Calculated properties

Ag2TeF6 (P42/mnm); r²SCAN+rVV10; unit cell volume 301.9 Å³; number of formula units Z 2
Co3 Fe2 (C2/m); DFT-r2SCAN; unit cell volume 112.9 Å³; number of formula units Z 2
Ag1 F6 Hg1 (P-1); DFT-r2SCAN; unit cell volume (Z = 1) 119.6 Å³
Hg2 In1 Mg2 (I4mm); DFT-r2SCAN; unit cell volume 219.1 Å³; number of formula units Z 2
ZnGeN2 (R-3m); PBE+D3; unit cell volume (hexagonal axes) 115.9 Å³; number of formula units Z 3
rhombohedral CuScO2; DFT-HSE06; unit cell volume (hexagonal axes, Z = 3) 153.4 Å³
Al5 Co1 (P-3m1); MS-PBEl; unit cell volume 89.96 Å³; number of formula units Z 1
FeGe2 (I4/mcm); DFT-PBEsol; unit cell volume (Z = 4) 164.6 Å³
Mo1 O9 W2 (P-3m1); PET-OMat-S (machine-learned potential); unit cell volume (Z = 1) 170.3 Å³; volume per atom 14.19 Å³
Al3 O6 Sc1 (R-3); MACE-MPA-0+D3(BJ) (machine-learned potential); unit cell volume (hexagonal axes, Z = 3) 304.6 Å³
Eu2 Pb3 Te5 (I4/mmm); r²SCAN+rVV10; unit cell volume 689.8 Å³; number of formula units Z 2
Ge2 In2 Te7 (C2/m); DFT-PBEsol; unit cell volume (22 atoms) 787.1 Å³
O11 Ti2 V7 (P1); r²SCAN+U; unit cell volume 208.4 Å³; number of atoms in the cell 20
Ge1 Si1 (Pm); MACE-MPA-0 (machine-learned potential); unit cell volume 173.6 Å³; number of formula units Z 4; volume per atom 21.70 Å³
Co2 Fe1 Sn3 (Pmma); DFT-r2SCAN; unit cell volume (Z = 2) 210.2 Å³
Ga1 Mn1 Ni1 Ru1 (F-43m); DFT-HSE06; unit cell volume (16 atoms) 209.0 Å³
Na2 Pu1 S4 Sn1 (P2/m); DFT-r2SCAN; unit cell volume (Z = 1) 185.2 Å³
ZnSiBi2 (I-42d); DFT-PBEsol; unit cell volume (Z = 4) 482.6 Å³
B1 Be4 P1 (I41/amd); DFT-r2SCAN; unit cell volume (24 atoms) 230.4 Å³
C3 Ca2 Ni5 (P4/mbm); DFT-r2SCAN; unit cell volume (Z = 2) 258.2 Å³; volume per atom 12.91 Å³
crednerite CuMnO2; rVV10; unit cell volume 94.72 Å³; number of formula units Z 2
As3 B1 In3 Sb1 (Amm2); PET-OMat-S (machine-learned potential); unit cell volume 426.1 Å³; number of formula units Z 2
Au3 Ga4 Pd1 Y2 (P-4m2); PET-OMat-S (machine-learned potential); unit cell volume (Z = 1) 197.1 Å³
Se6S (C2); DFT-HSE06; unit cell volume (56 atoms) 1928 Å³; volume per atom 34.43 Å³